Computed values

Task: estimate the r2SCAN+rVV10 result for MgBeTe2 (space group Pmn2_1).
Answer: nearest neighbours (Be–Te) 2.45 Å and nearest neighbours (Mg–Te) 2.74 Å